Computed values

SnWF5 [C2/c] / HSE06 / size of the largest magnetic moment inside any tungsten atomic sphere 1.50 μB
Ti3Sb [I4/mcm] / r2SCAN / net magnetization 0.00 μB/atom
Ag3PdCu2Sn2 [Amm2] / PBEsol / lowest zone-centre optic mode frequency (negative when imaginary) 68.48 cm-1 / λ 0.488 / electronic mean free path ℓ at 300 K 7.684 nm
Y2Ni3PtGa2 [P3m1] / r2SCAN / lightness (L*) 77 / CIE a* 6 / color parameter b* 2 / CIE 1976 a,b chroma 6
ZrSnSe4 [Imm2], sheet, 2 layers / LDA / energy of cleavage 0.25 J/m²
CaBa4S5 [R-3m] / r²SCAN+SOC / calculated band gap Eg 2.46 eV
NbCrSe4S [P21/m] / r²SCAN+rVV10 / average Cr Bader charge 1.25 e / average Nb Bader charge 1.76 e / average Se Bader charge -0.51 e / average S Bader charge -0.96 e
C7H5FO3 [P21/c] / r²SCAN+rVV10 / convex hull distance ΔE_hull 215 meV/atom / cohesive energy 5.23 eV atom⁻¹ / density 1.76 g/cm³
B2AsSb [P-4m2] / EV93 / calculated direct band gap 1.078 eV
FeTi4 [I4/mmm] / r2SCAN / net magnetization 0.00 μB/atom
SnBaSb [P-6m2] / r²SCAN+rVV10 / average Ba Bader charge 1.29 e / average Sn Bader charge -0.41 e / average Sb Bader charge -0.88 e
UVF6 [Fm-3m] / r²SCAN+U shifted to the HSE06 gap / direct absorption coefficient at 589 nm 3.9 per μm / limiting efficiency of a 0.5-micrometre-thick solar cell based on the direct absorption spectrum 16.0 %